Cu2IrO4 (space group P2_1); r2SCAN meta-GGA; unit cell volume (42 atoms) 433.0 Å³; volume per atom 10.31 Å³
Y4Ag (space group I4/mmm); DFT (PBEsol); unit cell volume 278.3 Å³; number of atoms in the cell 10
HfNbPt2Ge2 (space group Pmn2_1); PET-MAD-S 1.6 (machine-learned potential); cell volume V 196.8 Å³; number of atoms in the cell 12
K3BaBiTe (space group P-6m2); r2SCAN+rVV10; conventional cell volume (Z = 1) 230.8 Å³
CsNaHgSe2 (space group I-4m2); r2SCAN meta-GGA; unit-cell volume (10 atoms) 309.1 Å³
HgCu (space group P-6m2); LAK; unit cell volume 38.43 Å³; number of atoms in the cell 2
eta-AuSn4 (space group Ccce); DFT (PBEsol); volume of the conventional unit cell (20 atoms) 495.9 Å³; volume per atom 24.80 Å³
CoIr2S5 (space group P-1); r2SCAN+rVV10; unit cell volume 240.0 Å³; number of atoms in the cell 16; volume per atom 15.00 Å³
HfFeGa5 (space group P4/mmm); HSE12s; unit cell volume 110.3 Å³; number of formula units Z 1
TlTaN2 (space group R-3m); r2SCAN+rVV10; unit-cell volume (hexagonal axes, 12 atoms) 172.0 Å³
Ag2AuSn (space group Fm-3m); DFT-LDA; cell volume V (16 atoms) 286.3 Å³
Sr32Ge7RuN32 (space group C2); r2SCANh; unit-cell volume (144 atoms) 2605 Å³; volume per atom 18.09 Å³